Q: What does r²SCAN give for the Sr-Pd-Al compound SrPd2Al (space group Pmmn)?
A: The modulus of rigidity is 24 GPa and the elastic modulus (E) is 64 GPa.

Task: estimate the r2SCAN+rVV10 result for the Os-In-Ga-Al compound OsInGaAl (space group Pmn2_1).
Answer: modulus of rigidity 74 GPa and elastic modulus (E) 186 GPa

Q: What does r²SCAN give for Ra4RbB3N6 (space group Im-3m)?
A: The modulus of rigidity is 27 GPa and the elastic modulus (E) is 72 GPa.

Task: estimate the r²SCAN result for the Mn-Ni-Al compound MnNiAl2 (space group P4/mmm).
Answer: modulus of rigidity 66.7 GPa, elastic modulus (E) 170 GPa, Poisson's ratio (μ) 0.27, density ρ 5.48 g/cm³, bulk modulus of elasticity 126 GPa and A^U 4.7

Task: estimate the r²SCAN result for V3GaC (vanadium gallium carbide) (space group Cmcm).
Answer: modulus of rigidity 93 GPa and elastic modulus (E) 241 GPa

Task: estimate the r²SCAN result for Ni5Ge3 (nickel germanide) (space group C2/c).
Answer: modulus of rigidity 61 GPa and elastic modulus (E) 165 GPa

Task: estimate the r²SCAN result for FeGe3 (space group P-1).
Answer: modulus of rigidity 45 GPa

Task: estimate the r²SCAN result for the Tb-Ni-Ga compound TbNiGa2 (space group Cmcm).
Answer: modulus of rigidity 53.3 GPa, elastic modulus (E) 136 GPa, Poisson's ratio (μ) 0.28, density ρ 8.63 g/cm³, bulk modulus of elasticity 97.0 GPa and A^U 0.80